trigonal CdZn2Se2Te (#156) was studied in PBEsol, where its cell volume V (Z = 1) equals 156.1 Å³. Within r2SCAN+rVV10, rhombohedral PbSnTe2 (#166) is found to have a cell volume V (hexagonal axes, Z = 3) of 395.6 Å³ and a volume per atom of 32.97 Å³. Within PBEsol, monoclinic TaHfW2N4 (#8) is found to have a cell volume V of 337.0 Å³, a number of atoms in the cell of 32 and a volume per atom of 10.53 Å³. Fr3LiF4 (C2/m) was studied in r²SCAN, where its cell volume V equals 763.2 Å³ and its number of formula units Z equals 4. Within SevenNet-l3i5 (machine-learned potential), orthorhombic Ni3Pd (#59) is found to have a cell volume V of 96.58 Å³ and a number of formula units Z of 2. Within r²SCAN, cubic MnNi2Ag3 (#227) is found to have a cell volume V (Z = 16) of 1393 Å³. tetragonal zircon bismuth orthovanadate was studied in WC, where its cell volume V (Z = 4) equals 346.9 Å³ and its volume per atom equals 14.45 Å³. Within r²SCAN, monoclinic CsFeHfTe4 (#8) is found to have a cell volume V (Z = 2) of 527.4 Å³. Within rigid-ion Morse (force field), rhombohedral manganese metagermanate (#155) (remark: not the ground state) is found to have a cell volume V (hexagonal axes, 30 atoms) of 310.5 Å³ and a volume per atom of 10.35 Å³. tetragonal Bi3NbV2O12 (#81) was studied in r²SCAN, where its cell volume V (18 atoms) equals 239.4 Å³ and its volume per atom equals 13.30 Å³. Within r2SCAN+rVV10, cubic Ag3NbS4 (#215) is found to have a cell volume V of 214.7 Å³ and a number of formula units Z of 1. orthorhombic CsKSe (#62) was studied in r2SCAN+rVV10, where its cell volume V equals 450.6 Å³, its number of formula units Z equals 4 and its volume per atom equals 37.55 Å³.